Q: What does r2SCAN give for intermetallic Ti₆NiRh [I4/mmm]?
A: The shear modulus is 63.3 GPa, the Young's modulus is 166 GPa, the Poisson ratio is 0.31, the density is 6.02 g/cm³, the hydrostatic bulk modulus is 143 GPa and the universal anisotropy index is 0.43.

Q: What does r2SCAN give for MnRh3Ga2 [P-3m1]?
A: The shear modulus is 94.7 GPa, the Young's modulus is 246 GPa, the Poisson ratio is 0.30, the density is 10.2 g/cm³, the hydrostatic bulk modulus is 202 GPa and the universal anisotropy index is 0.09.

Q: What does r²SCAN+rVV10 give for Cr(NH₃)₄O(OH)·2H₂O [Cm]?
A: The shear modulus is 10 GPa and the Young's modulus is 26 GPa.

Q: What does r2SCAN give for Rh6AuIn5 [Cmmm]?
A: The shear modulus is 68.9 GPa, the Young's modulus is 183 GPa, the Poisson ratio is 0.33, the density is 11.8 g/cm³, the hydrostatic bulk modulus is 176 GPa and the universal anisotropy index is 0.77.